manganese zinc oxide MnZn₅O₆ (Cm, monoclinic); PBEsol+U (remark: not the ground state); M_tot: 5.00 μB per formula unit
B3 MgSe; r²SCAN+rVV10; total magnetic moment per formula unit: 0.00 μB
Heusler GaCo₂V; PBEsol; M_tot: 2.00 μB per formula unit
iron ruthenium silicide FeRu₃Si₄ (R3̄m, rhombohedral); r2SCAN; magnetic moment: 0.00 μB per formula unit
WVS3Se (P3m1); PBE+D3(BJ) (remark: another spin order may be lower); magnetic moment: 0.81 μB/formula unit
intermetallic FeCo₂Pt₅Ni₂ (P2/m, monoclinic); PBEsol (remark: another spin order may be lower); magnetic moment: 9.89 μB per formula unit
intermetallic MnFe₂Ni₃ (P2/m, monoclinic); PBEsol (remark: another spin order may be lower); net magnetic moment: 8.80 μB/formula unit
Fe3Al (R-3m); r2SCAN; total spin moment: 7.2 μB/formula unit
PtNiPb2O6 (R3); HSE06 (remark: another spin order may be lower); net magnetic moment: 2.0 μB/formula unit
UOTe (P4/nmm, tetragonal); LDA; total magnetic moment: 1.98 μB per formula unit
cesium thallium mercury selenide CsTlHg₂Se₄ (I222, orthorhombic); HSE06; magnetic moment per formula unit: 0.00 μB
yttrium thorium nitride YTh₅N₄ (P3̄m1, trigonal); r2SCAN; total magnetic moment: 0.00 μB per formula unit
thallium vanadium sulfide Tl₃VS₄ (I4̄3m, cubic); r2SCAN; total spin moment: 0.00 μB/formula unit
SrInI3 (Cmcm); r²SCAN+rVV10; net moment per formula unit: 0.00 μB
intermetallic CoPtCu₄Al (Pm, monoclinic); HSE06 (remark: doubtful: the cell isn't fully relaxed; another spin order may be lower); total spin moment per formula unit: 2.35 μB
SeO₃Cl₅P (P1, triclinic); r²SCAN+rVV10; magnetic moment per formula unit: 0.00 μB
intermetallic Hf₄Fe₃Co (Pmmm, orthorhombic); mBEEF (remark: another spin order may be lower); total magnetic moment per formula unit: 1.42 μB
Y4MgAg3 (Im-3m); PBEsol; magnetic moment: 0.00 μB/formula unit
HgLi₂GeO₄ (I4̄2m, tetragonal); HSE06; magnetic moment per formula unit: 0.00 μB
iron silicide Fe₂Si (P3̄m1, trigonal); HSE06 (remark: other calculations of this phase find no net moment); total spin moment: 4.44 μB per formula unit
intermetallic NaLiPt₄Al₈ (P3̄m1, trigonal); r2SCAN; net magnetic moment: 0.00 μB/formula unit
FeNi4W3O16 (C2); PBE+U (remark: another spin order may be lower); net magnetic moment: 12.0 μB per formula unit
intermetallic Ni₅Li (P4/mmm, tetragonal); MS1 (remark: another spin order may be lower); net magnetic moment: 3.47 μB/formula unit
intermetallic Ba₅TlBi₂ (I4/mcm, tetragonal); r2SCAN; magnetic moment: 0.00 μB/formula unit